ordered In0.6Al0.4Sb (I-4m2), (100) surface plane, t_film = 9.0 Å by HSE06 hybrid DFT -> computed band-gap energy 1.25 eV
Sc4SiSe3 (I4/mmm), (100) surface plane, t_film = 13.5 Å by DFT-LDA -> computed band-gap energy 0.00 eV
CaSiN2 (I-42d) by r2SCAN meta-GGA -> computed band-gap energy 4.50 eV; vs measured: CaSiN2 (orthorhombic, Pbca): optical gap 4.16 eV (powder, diffuse reflection spectrum)
Cs3VO4 (Imm2), constrained to the Tl3VO4 lattice by HISS -> computed band-gap energy 6.34 eV
ordered CsAl0.25Ga0.75H2 (Cm) by HSE06 hybrid DFT -> computed band-gap energy 1.55 eV
Pr2RhB10 (Pbam) by HSE06 hybrid DFT (remark: 4f levels left out) -> computed band-gap energy 0.00 eV
Tl2Mn3S6 (C2/m) by HSE06 hybrid DFT -> computed band-gap energy 0.00 eV
GaBr2I (C2/m), P = 1 GPa by MGGAC -> computed band-gap energy 3.89 eV
Hg2CdTeSe2 (Cmc21) by HSE06 hybrid DFT -> computed band-gap energy 0.45 eV
PdTeBr (C2/m) by GW (G0W0 from HSE06) -> computed band-gap energy 1.41 eV
C12H24MnN6O8 (P-1) by HSE06 hybrid DFT -> computed band-gap energy 3.04 eV
monoclinic In2Ge2O7, +3.6% shear deformation between [100] and [010] by DFT (PBEsol) -> computed band-gap energy 1.98 eV; vs measured: unstrained In2Ge2O7 (C2/m): band gap 4.43 eV
SrLuCuSe3 (Cmcm) by r2SCAN meta-GGA -> computed band-gap energy 1.37 eV
La3Mg4Tb (P4/mmm) by HSEsol -> computed band-gap energy 0.00 eV
Ba2SrH3O3Br3 (R3) by optB88-vdW -> computed band-gap energy 4.10 eV
MgCdZn2Te4 (R3m) by HSE06 hybrid DFT -> computed band-gap energy 1.99 eV
Sr2PdPtAs2 (Pc) by HSE06 hybrid DFT -> computed band-gap energy 0.00 eV
ordered Mg3PdAl0.5Ga0.5 (Pmm2), uniaxially strained by +1% along [010] by HSE12s -> computed band-gap energy 0.00 eV
Co3Ag2Ni3 (P3m1) by HSE06 hybrid DFT -> computed band-gap energy 0.00 eV
Mg4Pd (I41/a) by r2SCAN meta-GGA -> computed band-gap energy 0.00 eV
VCoSi (F-43m), (001) in-plane biaxial strain of +2.4%, no out-of-plane cell relaxation by HSE06 hybrid DFT -> computed band-gap energy 1.32 eV
NaTlSe2S (Cm) by HSE06 hybrid DFT -> computed band-gap energy 1.23 eV
SnNbGe2 (Pmc21) by AM05 -> computed band-gap energy 0.00 eV
zircon-type LuPO4 (I41/amd), P = 6 GPa by r2SCAN+SOC -> computed band-gap energy 7.09 eV; vs measured: LuPO4 (I41/amd) at ambient pressure: band gap 8.27 eV (approximate)